First-principles data

* ordered Sr$_{0.5}$Ca$_{0.5}$Mg$_{3}$ in Amm2, #38: r²SCAN partial DOS of Sr 4d states at E$_{F}$ per eV and Sr atom 1.28, partial DOS of Ca 3d states at E$_{F}$ per eV and Ca atom 0.82